Computed values

Formula & Symmetry & Theory & Remark & Result \\
\hline
monoclinic SrScZrAs$_3$ & P2$_1$/m & SCAN & - & unit-cell volume 280.3 Å³; number of formula units Z 2 \\
MgCu2-type BaPt$_2$ & - & PBE & - & unit-cell volume 519.6 Å³; number of formula units Z 8 \\
Ba5SrS4O2 & C2/m & SevenNet-0 (machine-learned potential) & - & unit-cell volume 690.5 Å³; number of atoms in the cell 24 \\
LiNbO3-type ZnSnO$_3$ & - & r2SCANh & - & unit-cell volume (hexagonal axes) 333.9 Å³; number of atoms in the cell 30 \\
NpRh3 & R-3m & HISS & doubtful & unit-cell volume (hexagonal axes, 12 atoms) 195.6 Å³ \\
Ni3GaAs3 & Pmn21 & r2SCAN+rVV10 & - & unit-cell volume (Z = 6) 608.2 Å³ \\
orthorhombic WMoAl$_2$ & Pmmm & revTPSS & - & unit-cell volume 60.32 Å³; number of atoms in the cell 4 \\
monoclinic PtPdSe$_4$ & P2$_1$/c & PBEsol & - & unit-cell volume (12 atoms) 262.3 Å³ \\
cubic TaW$_3$ & Fm-3m & r²SCAN & - & unit-cell volume 260.8 Å³; number of formula units Z 4 \\
α-Pb$_3$V$_2$O$_8$ & C2 & r²SCAN & - & unit-cell volume (26 atoms) 397.8 Å³ \\
C12H14Cl4N2Pt & P-1 & r2SCAN+rVV10 & - & unit-cell volume (33 atoms) 355.1 Å³; volume per atom 10.76 Å³ \\
orthorhombic In$_6$P$_5$Sb & C222 & GFN1-xTB (tight binding) & - & unit-cell volume 663.3 Å³; number of formula units Z 2 \\